Calculated properties

r2SCAN predicts that tetragonal La4AgIn3 (No. 123) has a states at the Fermi level per eV per atom of its element (La 5d) of 0.93, a states at the Fermi level per eV per atom of its element (La 4f) of 0.095, a states at the Fermi level per eV per atom of its element (Ag 4d) of 0.052, a states at the Fermi level per eV per atom of its element (In 5s) of 0.040 and a states at the Fermi level per eV per atom of its element (In 5p) of 0.34.
r2SCAN predicts that Pt3Ge2Si2 (C2/m) has a states at the Fermi level per eV per atom of its element (Pt 5d) of 0.15, a states at the Fermi level per eV per atom of its element (Ge 4s) of 0.029, a states at the Fermi level per eV per atom of its element (Ge 4p) of 0.26 and a states at the Fermi level per eV per atom of its element (Si 3p) of 0.25.